Calculated properties

| Crystal | Space group | System | Functional | Curie temperature from the magnetic force theorem [K] |
|---|---|---|---|---|
| RhNiFe₆ | I4/mmm | transition: Curie | PBE force theorem, Monte Carlo | 1391 |